According to r²SCAN, Ag7PdF12 (R-3) has a theoretical density of 6.07 g/cm³.